Simulation summary

We ran DFT (r2SCAN) on InSnF7 (P21/c, no. 14) and found that its electron DOS effective mass is 0.43 mₑ, its conduction band effective density of states Nc at 300 K is 7e+18 cm^-3, its energy separation to the next conduction band is 1.82 eV, its hole DOS mass mdh is 33 mₑ, its valence band effective density of states Nv at 300 K is 4.7e+21 cm^-3 and its energy offset between the first and second valence bands is 0.00 eV.

When PdZn3 (P63/mmc, no. 194) is calculated with hybrid DFT (HSE06), the formation energy per atom is -0.42 eV/atom.

We ran r2SCAN+rVV10 on TlHg2InBr8 (P-1, no. 2) and found that its energy above the hull (EAH) is 42 meV/atom, its crystal binding energy relative to isolated atoms is 2.26 eV/atom, its ρ is 5.83 g cm⁻³ and its E_form (SOC) is -0.713 eV/atom.

We ran r2SCAN with HSE06 band edges on Al incorporated on the Ga sublattice in FeGa3 (P42/mnm, no. 136) (8j position, fractional coordinates 0.34, 0.34, 0.26, at the defect's most favourable allowed chemical potentials) and found that its ΔHf (EF = E_VBM + Eg/2) is -0.01 eV.

When HfRuRhZn (Pmmm) is calculated with DFT (r2SCAN) (remark: metallic, and in good metals electrons carry most of the heat), the bulk/shear modulus ratio is 2.38, the longitudinal acoustic velocity is 5.03 km s⁻¹, the S-wave velocity VS is 2.61 km s⁻¹, the average sound velocity is 2.92 km s⁻¹, the Debye temperature TD is 353 K and the minimum lattice thermal conductivity is 0.94 W m⁻¹ K⁻¹.

We ran DFT (r2SCAN) on Sc2SiP (Cmcm, no. 63) and found that its absorption cross section per particle volume (C_abs/V) for a small sphere immersed in water, 400 to 700 nm is 12 μm²/μm³ and its absorption cross section per particle volume (C_abs/V) for a small sphere immersed in water, 700 to 1350 nm is 5.7 μm²/μm³.

We ran DFT (r2SCAN) on CsCl-type HfRh and found that its bulk modulus B is 190 GPa.

When free carriers (electrons) in pyrochlore La2Hf2O7 (Fd-3m, no. 227) is calculated with r2SCAN + SOC, the Seebeck coefficient at 900 K and a carrier concentration of 1e+18 cm⁻³ is -834 uV/K, the Seebeck coefficient at 900 K and a carrier concentration of 1e+19 cm⁻³ is -635 uV/K, the Seebeck coefficient at 900 K and a carrier concentration of 1e+20 cm⁻³ is -436 uV/K and the Seebeck coefficient at 900 K and a carrier concentration of 1e+21 cm⁻³ is -234 uV/K.

When Rb3GaH6 (Fm-3m) is calculated with DFT (r2SCAN), the formation energy per atom is -0.16 eV/atom.

When free carriers (electrons) in CsGa7 (R-3m, no. 166) is calculated with HSE06 + SOC, the Seebeck coefficient at 900 K and a carrier concentration of 1e+18 cm⁻³ is -48 uV/K, the Seebeck coefficient at 900 K and a carrier concentration of 1e+19 cm⁻³ is -48 uV/K, the Seebeck coefficient at 900 K and a carrier concentration of 1e+20 cm⁻³ is -48 uV/K and the Seebeck coefficient at 900 K and a carrier concentration of 1e+21 cm⁻³ is -36 uV/K.

When Pd substituting for Mo in scheelite-type BaMoO4 (I41/a) (1 in 4) is calculated with hybrid DFT (HSE06), the unit-cell edge length a is 5.610 Å, the length of lattice vector c is 12.87 Å, the average bond length at the dopant site (4 nearest neighbors) is 1.792 Å and the relative change in mean atomic volume is 0.096 %.

We ran r2SCAN+rVV10 on Cd(SeH)Br (P63mc, no. 186) and found that its magnetization M is 0.00 μB/atom.

When Rh5Zn6 (Immm, no. 71) is calculated with DFT (r2SCAN), the shear modulus G is 61.6 GPa, the elastic modulus is 164 GPa, the Poisson's ratio σ is 0.33, the ρ is 9.71 g cm⁻³, the bulk modulus B is 164 GPa and the universal elastic anisotropy index is 0.62.

When Hf6Al2N (Fm-3m, no. 225) is calculated with DFT (r2SCAN), the F_vib(50 K) is 33 meV/atom, the F_vib(100 K) is 28 meV/atom, the F_vib(200 K) is 8 meV/atom, the F_vib(298 K) is -23 meV/atom, the F_vib(600 K) is -160 meV/atom and the F_vib(1000 K) is -401 meV/atom.

When La3Al5O12 garnet is calculated with an estimate of Ce³⁺'s light (r2SCAN+U ΔSCF and a learned potential's force constants, scaled to measurement), the predicted energy of the 5d–4f luminescence of Ce³⁺ is 2.00 eV.

We ran r2SCAN+D3(BJ) on Y2AlN3 (Immm, no. 71) and found that its volume per atom is 12.6 A^3/atom.

We ran r2SCAN+U on Ba2PbPuO6 (Fm-3m, no. 225) and found that its energy above the hull (EAH) is 7 meV/atom and its ρ is 8.27 g cm⁻³.

When Y2NiPd (P21/m, no. 11) is calculated with DFT (r2SCAN), the bare intraband plasma frequency ħω_p is 3.60 eV, the minimum Drude plasma frequency over polarization directions is 2.88 eV, the lowest plasmon frequency is 11.83 eV, the localized surface plasmon resonance quality factor −ε1/ε2 at 633 nm is 0.12, the opaque-surface solar absorptance α_sol is 42 % and the daylight transmittance of a 10 nm film is 28 %.

When YCuSnSe2S (Cmcm, no. 63) is calculated with DFT (r2SCAN), the Se 4p orbital occupancy per atom is 4.7, the barycentre of the filled part of the Se 4p band referenced to the valence band edge Ev is -2.75 eV, the S 3p orbital occupancy per atom is 4.8 and the barycentre of the filled part of the S 3p band referenced to the valence band edge Ev is -3.41 eV.

We ran DFT (r2SCAN) on BaMgB2O5 (P21/c) and found that its energy above the hull (EAH) is 0.0 meV/atom, its crystal binding energy relative to isolated atoms is 6.30 eV/atom and its ρ is 3.95 g cm⁻³.

We ran band alignment (HSE06, as a correction to r2SCAN+U) on the CaNiTeO6(0001) surface (P312, no. 149) (against: GaAs) (remark: a learned potential puts a cut that couldn't be used 0.20 J/m² lower) and found that its limiting band-offset barrier for carriers from GaAs at the most stable face (HSE06) is 0.61 eV.

We ran DFT (r2SCAN) on ordered CuTe0.25Se0.5S0.25 (I-4, no. 82) and found that its dNN(Cu–S) is 2.23 Å, its dNN(Cu–Se) is 2.36 Å and its dNN(Cu–Te) is 2.53 Å.

We ran DFT (r2SCAN) on CaRu2C2 (I4/mmm, no. 139) and found that its volume per atom is 14.2 A^3/atom.

When NiAs-type NbS (+1.5% biaxial strain parallel to (10-10)) is calculated with DFT (LDA), the calculated E_gap is 0.00 eV.

When KHgUBr6 (P-31c, no. 163) is calculated with r2SCAN+U, the dNN(U–Br) is 2.71 Å, the dNN(K–Br) is 3.36 Å and the dNN(Hg–Br) is 3.51 Å.

We ran hybrid DFT (HSE06) on Cs2K4Be2O5 (C2/m, no. 12) and found that its calculated minimum direct energy gap is 4.16 eV and its calculated Eg (with SOC) is 4.15 eV.

We ran DFT (r2SCAN) on the NdCo9Si4(1 0 0) surface (I4/mcm, no. 140) and found that its vacuum work function is 3.76 eV.

We ran DFT (r2SCAN) on Cu4Ag (Pmmn, no. 59) and found that its plasma frequency ωp is 8.39 eV, its root mean square (RMS) electron velocity on the Fermi surface is 11.1 ×10⁵ m/s, its bulk resistivity × electron mean free path is 7.92 ×10⁻¹⁶ Ω m², its minimum plasma frequency is 8.04 eV, its largest principal value of ωp is 8.62 eV and its ρλ product along the best axis is 7.48 ×10⁻¹⁶ Ω m².

When MgHg2F6 (P42/mnm, no. 136) is calculated with r2SCAN shifted to the HSE06 gap, the static refractive index n(0) is 1.61, the high-frequency dielectric constant ε∞ is 2.59, the real refractive index (589 nm) is 1.63, the optical birefringence (λ → ∞) is 0.030, the birefringence at 589 nm is 0.031 and the constringence is 37.

We ran DFT (r2SCAN) on CoPt5 (Cmmm, no. 65) and found that its density of states at the Fermi level with spin-orbit coupling is 1.14 per eV per atom and its cohesion energy calculated with SO coupling is 5.14 eV/atom.

When Ca3Pt9B2As (P-3m1) is calculated with DFT (r2SCAN), the reflectance (λ = 450 nm) is 52 %, the reflectance (λ = 550 nm) is 63 %, the reflectance (λ = 633 nm) is 59 % and the reflectance (λ = 650 nm) is 59 %.

We ran DFT-PBEsol on KAlSbH (R3m, no. 160) (+2% biaxial strain parallel to (0001)) and found that its minimum optical phonon frequency ω_min at the Γ point (imaginary modes negative) is 80.37 cm⁻¹, its orientationally averaged electronic relative permittivity εr,∞ is 7.225, its polarization-averaged long-wavelength refractive index is 2.688 and its refractive index difference ne − no is -0.764.